DFT results

GaGe2Sb in I-42d by MACE-MPA-0 (machine-learned potential) -> unit-cell volume 426.8 Å³, number of formula units Z 4, volume per atom 26.67 Å³
Li8Si in I4/mmm by r2SCAN meta-GGA (remark: doubtful) -> unit cell volume (Z = 2) 311.5 Å³
TiZr<sub>4</sub>N<sub>5</sub> in I4/m by r2SCAN meta-GGA -> volume of the unit cell 232.2 Å³, number of formula units Z 2
SiC (carborundum) in P3m1 by GFN1-xTB (tight binding) -> unit-cell volume (Z = 3) 70.83 Å³, volume per atom 11.81 Å³
Nb2MoCu in P4/mmm by DFT (PBEsol) -> unit cell volume (4 atoms) 62.05 Å³
Ga<sub>2</sub>InP<sub>2</sub>As in P3m1 by PW91 -> unit-cell volume 141.9 Å³, number of formula units Z 1
PtPd<sub>3</sub>CoMo<sub>5</sub> in Pmm2 by HSE06 hybrid DFT -> unit-cell volume (Z = 1) 145.9 Å³
MoTiN<sub>2</sub> in P-6 by r2SCAN-L -> conventional cell volume (Z = 3) 126.5 Å³
Ga (elemental gallium) in Cmcm by rVV10 -> unit cell volume 80.48 Å³, number of atoms in the cell 4, volume per atom 20.12 Å³
Sr2CuTaO6 in C2/m by r2SCAN+U -> conventional cell volume (40 atoms) 487.6 Å³, volume per atom 12.19 Å³
Ti4SnO10 in P-1 by r2SCAN+rVV10 -> unit-cell volume (Z = 2) 320.7 Å³, volume per atom 10.69 Å³
SrCd2As2 in P-3m1 by PET-MAD-S 1.6 (machine-learned potential) -> volume of the conventional unit cell 129.1 Å³, number of atoms in the cell 5, volume per atom 25.83 Å³
YN (yttrium(III) nitride) in P6<sub>3</sub>/mmc by DFT (PBEsol) -> unit-cell volume (4 atoms) 67.00 Å³
Al<sub>2</sub>Ga<sub>3</sub>N<sub>4</sub>P in Cm by SevenNet-0 (machine-learned potential) -> cell volume 256.0 Å³, number of atoms in the cell 20
ZrGe<sub>3</sub>O<sub>8</sub> in Cmmm by rigid-ion Morse (force field) -> cell volume V 245.5 Å³, number of formula units Z 2, volume per atom 10.23 Å³
PtSr<sub>8</sub>Si<sub>2</sub>O<sub>14</sub> in C2 by r2SCAN meta-GGA -> unit cell volume 729.5 Å³, number of formula units Z 2
MnTlO<sub>3</sub> in P6<sub>3</sub>cm by PBE+U -> cell volume (30 atoms) 391.5 Å³
Zr4MoN3 in P63/mmc by DFT (PBEsol) -> unit cell volume (Z = 2) 219.7 Å³, volume per atom 13.73 Å³
Sr<sub>3</sub>OSe<sub>2</sub> in P-3m1 by SevenNet-l3i5 (machine-learned potential) -> conventional cell volume (Z = 1) 157.4 Å³
beta-gallium monosulfide by CHGNet 0.3.0+D3(BJ) (machine-learned potential) (remark: doubtful: it relaxed to a cell whose proportions differ from the given one's by over 8%) -> cell volume V 165.3 Å³, number of formula units Z 4
Ni<sub>3</sub>Ca<sub>2</sub> in P-3m1 by OFR2 -> cell volume V (5 atoms) 108.4 Å³
CuAlSe<sub>2</sub> (copper aluminum selenide) in R3m by MACE-MPA-0 (machine-learned potential) -> conventional cell volume (hexagonal axes) 268.5 Å³, number of atoms in the cell 12
PdS<sub>2</sub> (palladium disulfide) in Pnnm by r2SCAN meta-GGA -> volume of the conventional unit cell 106.7 Å³, number of atoms in the cell 6
Ga<sub>6</sub>P<sub>5</sub>As in P3m1 by PET-OMAD-S (machine-learned potential) -> cell volume 246.3 Å³, number of formula units Z 1
Si3Ge in P3m1 by GFN1-xTB (tight binding) -> unit cell volume 90.24 Å³, number of formula units Z 1, volume per atom 22.56 Å³
Sc<sub>3</sub>As<sub>2</sub>Se in P-3m1 by DFT (PBEsol) -> conventional cell volume 118.9 Å³, number of atoms in the cell 6
SrBaGe<sub>4</sub>Sb<sub>4</sub> in P2/m by DFT-LDA -> cell volume (10 atoms) 274.3 Å³
Zn<sub>5</sub>SSe<sub>4</sub> in R3m by r2SCAN meta-GGA -> cell volume (hexagonal axes) 662.5 Å³, number of atoms in the cell 30
MgIn2Te2S2 in R-3m by HSE06+D3 -> conventional cell volume (hexagonal axes) 580.0 Å³, number of formula units Z 3
ZnIr<sub>5</sub>Ta<sub>4</sub> in P4/mmm by PET-OMat-S (machine-learned potential) -> unit cell volume 157.8 Å³, number of formula units Z 1
Ir<sub>4</sub>Na<sub>3</sub>Ge<sub>4</sub> in I-43m by r2SCAN meta-GGA -> volume of the conventional unit cell 426.4 Å³, number of formula units Z 2, volume per atom 19.38 Å³
AgNaSe in Cmme by r2SCAN meta-GGA (remark: doubtful: it relaxed to a cell whose proportions differ from the given one's by over 8%) -> cell volume V (12 atoms) 326.5 Å³, volume per atom 27.21 Å³